Li2BaSiS4 (space group I-42m) by r2SCAN meta-GGA => vibrational contribution to the free energy at 50 K 46 meV/atom, vibrational contribution to the free energy at 100 K 43 meV/atom, vibrational contribution to the free energy at 200 K 29 meV/atom, vibrational contribution to the free energy at 298 K 6 meV/atom, vibrational contribution to the free energy at 600 K -106 meV/atom, vibrational contribution to the free energy at 1000 K -311 meV/atom
Ca7Mg2N6 (space group C2/m) by r2SCAN meta-GGA => vibrational contribution to the free energy at 50 K 54 meV/atom, vibrational contribution to the free energy at 100 K 52 meV/atom, vibrational contribution to the free energy at 200 K 42 meV/atom, vibrational contribution to the free energy at 298 K 24 meV/atom, vibrational contribution to the free energy at 600 K -71 meV/atom, vibrational contribution to the free energy at 1000 K -255 meV/atom